KIr2Te2 in I4/mmm, no. 139 by r²SCAN+rVV10 => formation energy -0.08 eV per atom
(SeCl3)(SeO3Cl) in P3, no. 143 by r²SCAN+D4 => formation energy -0.43 eV per atom
Li2RhBeP2 in P-4m2 by DFT-r2SCAN => formation energy -0.62 eV per atom
Cm2O2(CN2) in P-3m1, no. 164 by DFT-r2SCAN => formation energy -2.18 eV per atom
Rb2Li4Zn2Te7 in P2/m by r²SCAN+rVV10 => formation energy -0.86 eV per atom
AuScTe in R-3m, no. 166 by DFT-r2SCAN => formation energy -0.88 eV per atom
BaAlH5 in Pna2_1, no. 33 by DFT-r2SCAN => formation energy -0.44 eV per atom
HfTe3 in Pmmn, no. 59 by rev-vdW-DF2 => formation energy -0.62 eV per atom
CoIrB2 in Pmc2_1, no. 26 by DFT-r2SCAN => formation energy -0.17 eV per atom
Tl3Al2F9·2H2O in C2 by DFT-r2SCAN => formation energy -2.45 eV per atom
Li4FeSb2 in P4/nmm, no. 129 by DFT-r2SCAN => formation energy -0.49 eV per atom
CaPdIn in Pnma by r²SCAN+rVV10 => formation energy -0.76 eV per atom
Au4I3Cl in Cmm2 by rev-vdW-DF2 => formation energy -0.07 eV per atom
K2Cu2GeS4 in P2/c, no. 13 by DFT-r2SCAN => formation energy -0.82 eV per atom
Zr2NbCN2 in P-3m1, no. 164 by DFT-r2SCAN => formation energy -1.40 eV per atom
K2VO2(PO4) in P2_12_12, no. 18 by DFT-r2SCAN => formation energy -2.50 eV per atom